First-principles data

trigonal hafnium ditelluride (P-3m1, trigonal) by LDA → cell volume V 83.08 Å³, number of formula units Z 1
orthorhombic TaNbNi (Ima2, orthorhombic) by GGA-PBEsol → cell volume V (Z = 4) 182.8 Å³
monoclinic Mg10Si2Sb2Te3 (C2, monoclinic) by GGA-PBE → cell volume V (Z = 2) 978.2 Å³
rhombohedral SrTiN2 (R-3m, rhombohedral) by PET-OMAD-S (machine-learned potential) → cell volume V (hexagonal axes, Z = 3) 149.4 Å³
magnesia by LDA → cell volume V 72.14 Å³, number of atoms in the cell 8, volume per atom 9.017 Å³
cubic BaTaO3 (Pm-3m, cubic) by GAM → cell volume V 70.90 Å³, number of formula units Z 1
orthorhombic V8Mn2O15F5 (Amm2, orthorhombic) by PBE+U → cell volume V (Z = 2) 663.0 Å³
GeAs (Cmc21) by r²SCAN → cell volume V (Z = 24) 1279 Å³
SrNi4P2 (R-3m) by r²SCAN → cell volume V (hexagonal axes) 302.2 Å³, number of formula units Z 3
tetragonal Co2RuPd2Si5 (P4mm, tetragonal) by GGA-PBEsol → cell volume V (10 atoms) 121.5 Å³
ZnFe2(SeO4)4 (P-1) by r²SCAN+U → cell volume V (Z = 2) 761.8 Å³
monoclinic Nb2PdSn2 (C2/m, monoclinic) by GGA-PBEsol → cell volume V 579.6 Å³, number of atoms in the cell 30
K3AgCl2 (P-3m1) by r²SCAN+rVV10 → cell volume V (Z = 1) 197.6 Å³
triclinic LiScZr11O23 (P1, triclinic) by r²SCAN → cell volume V 425.5 Å³, number of formula units Z 1
orthorhombic Pb3TiZr2O9 (Cmmm, orthorhombic) by r²SCAN → cell volume V (30 atoms) 413.2 Å³
rhombohedral Hf2V2C3 (R-3m, rhombohedral) by r²SCAN → cell volume V (hexagonal axes, Z = 3) 250.3 Å³
tetragonal SnSi7 (I-42m, tetragonal) by GFN1-xTB (tight binding) → cell volume V (16 atoms) 366.6 Å³
cubic Ti4BN3 (Pm-3m, cubic) by GGA-PBEsol → cell volume V 77.35 Å³, number of atoms in the cell 8, volume per atom 9.669 Å³
monoclinic ZrTa3N6 (P2_1/m, monoclinic) by r²SCAN → cell volume V (Z = 2) 219.2 Å³
Zr3MoC4 (R-3m) by GGA-PBEsol → cell volume V (hexagonal axes) 287.4 Å³, number of formula units Z 3
galena (lead(II) sulfide) (Fm-3m, cubic) by r²SCAN+rVV10 → cell volume V 209.8 Å³, number of atoms in the cell 8
orthorhombic Ca2CrO4 (Pna2_1, orthorhombic) by r²SCAN+U → cell volume V 714.6 Å³, number of atoms in the cell 56, volume per atom 12.76 Å³
LiIn2Ge2 (I41/amd) by WC → cell volume V (Z = 4) 462.3 Å³, volume per atom 23.12 Å³
monoclinic BaAu2S8O28 (C2, monoclinic) by r²SCAN+rVV10 → cell volume V 1159 Å³, number of atoms in the cell 78
Sr3GeO (Pnma) by r²SCAN → cell volume V (20 atoms) 515.6 Å³
monoclinic Ga3AlN4 (Cm, monoclinic) by GFN1-xTB (tight binding) → cell volume V 204.8 Å³, number of atoms in the cell 16
L12 Ni3Fe by optB86b-vdW → cell volume V 43.32 Å³, number of atoms in the cell 4
orthorhombic LaHf3As4 (Pmmn, orthorhombic) by r²SCAN+rVV10 → cell volume V 693.8 Å³, number of formula units Z 4
monoclinic YIn2BiTe4 (P2/m, monoclinic) by PET-OMat-S (machine-learned potential) → cell volume V (8 atoms) 278.3 Å³
hexagonal Ge2Sb2Te5 (P-3m1) by r²SCAN+D4 → cell volume V (9 atoms) 276.5 Å³
monoclinic Sr2HfRuO6 (C2/m, monoclinic) by GGA-PBEsol → cell volume V 253.6 Å³, number of formula units Z 2
rhombohedral (H3O)2NaAl3F12 (R-3m, rhombohedral) by r²SCAN+rVV10 → cell volume V (hexagonal axes) 763.9 Å³, number of atoms in the cell 72, volume per atom 10.61 Å³